r2SCAN + spin-orbit coupling run on ordered Sr0.5Ca0.5SnTe2 (P2/m), electrons in the conduction band finished: Seebeck coefficient at 300 K (doping 1e+18 per cm³) = -354 μV/K, Seebeck coefficient at 300 K (doping 1e+19 per cm³) = -177 μV/K, Seebeck coefficient at 300 K (doping 1e+20 per cm³) = -80 μV/K, Seebeck coefficient at 300 K (doping 1e+21 per cm³) = -43 μV/K
HSE06 + spin-orbit coupling run on cubic CdSe (F-43m), p-type carriers finished: Seebeck coefficient at 300 K (doping 1e+18 per cm³) = 501 μV/K, Seebeck coefficient at 300 K (doping 1e+19 per cm³) = 306 μV/K, Seebeck coefficient at 300 K (doping 1e+20 per cm³) = 132 μV/K, Seebeck coefficient at 300 K (doping 1e+21 per cm³) = 44 μV/K
r2SCAN + spin-orbit coupling run on LaBi5O9 (Cm), p-type carriers (remark: The undoped crystal's own electrons and holes change the coefficient by 10 μV/K or more up to 10¹⁸ per cm³ at 900 K, and the second set's often at heavier doping and lower temperature too. Those values hang on the gap, and on giving electrons and holes the same relaxation time. r2SCAN usually makes a gap too narrow. HSE06 gives these bands a gap of 2.06 eV) finished: Seebeck coefficient at 300 K (doping 1e+18 per cm³) = 704 μV/K, Seebeck coefficient at 300 K (doping 1e+19 per cm³) = 505 μV/K, Seebeck coefficient at 300 K (doping 1e+20 per cm³) = 305 μV/K, Seebeck coefficient at 300 K (doping 1e+21 per cm³) = 90 μV/K
r2SCAN + spin-orbit coupling run on Rb2Ba3Cu2Sb2S10 (C2/m), holes (remark: The undoped crystal's own electrons and holes change the coefficient by 10 μV/K or more up to 10¹⁸ per cm³ at 900 K, and the second set's often at heavier doping and lower temperature too. Those values hang on the gap, and on giving electrons and holes the same relaxation time. r2SCAN usually makes a gap too narrow) finished: Seebeck coefficient at 300 K (doping 1e+18 per cm³) = 666 μV/K, Seebeck coefficient at 300 K (doping 1e+19 per cm³) = 468 μV/K, Seebeck coefficient at 300 K (doping 1e+20 per cm³) = 269 μV/K, Seebeck coefficient at 300 K (doping 1e+21 per cm³) = 74 μV/K